First-principles data

Sr$_{5}$Ca$_{4}$MgTe$_{10}$ [P-1] by DFT-r2SCAN -> unit cell volume (20 atoms) 687.6 Å³
La2Cu2O2SeS [P4mm] by DFT-r2SCAN -> unit cell volume 140.2 Å³, number of formula units Z 1
SrPtH3 [C2/c] by DFT-r2SCAN -> conventional cell volume 522.0 Å³, number of formula units Z 8
V$_{2}$Mo$_{2}$Ge$_{3}$Si$_{5}$ [Amm2] by optB88-vdW -> unit-cell volume 342.5 Å³, number of formula units Z 2
MnV2O5 [Cmcm] by r2SCAN+U -> unit cell volume (Z = 4) 365.8 Å³, volume per atom 11.43 Å³
InGaSbAs [Cm] by DFT-PBEsol -> unit cell volume 683.2 Å³, number of atoms in the cell 24, volume per atom 28.46 Å³
Mg3Zn2O5 [I4/mmm] by DFT (LDA) -> unit cell volume (20 atoms) 187.0 Å³
Pt$_{2}$VO$_{6}$ [P2/m] by r2SCAN+U -> cell volume V 197.5 Å³, number of formula units Z 2
Fe2Ni2OsIr7 [Cmm2] by DFT-PBEsol -> volume of the conventional unit cell (48 atoms) 626.2 Å³, volume per atom 13.05 Å³
Al$_{4}$P$_{3}$As [R-3m] by r2SCAN+rVV10 -> unit cell volume (hexagonal axes) 396.5 Å³, number of atoms in the cell 24
TiTaC$_{2}$ [P4/mmm] by DFT-r2SCAN -> cell volume V (Z = 1) 42.60 Å³, volume per atom 10.65 Å³
GeInSbSe$_{4}$ [I-4m2] by DFT (LDA) -> cell volume V (14 atoms) 338.4 Å³, volume per atom 24.17 Å³
MnPb [P213] by HISS -> unit-cell volume 194.0 Å³, number of formula units Z 4, volume per atom 24.25 Å³
Nb$_{3}$Ru$_{4}$Ge [R-3m] by DFT-r2SCAN -> cell volume V (hexagonal axes, 24 atoms) 364.6 Å³
CaYS$_{2}$ [P4/mmm] by PET-OMat-S (machine-learned potential) -> conventional cell volume 87.58 Å³, number of atoms in the cell 4, volume per atom 21.90 Å³
LaOs$_{2}$Be$_{2}$ [I4/mmm] by r2SCAN+rVV10 -> volume of the unit cell (10 atoms) 166.6 Å³, volume per atom 16.66 Å³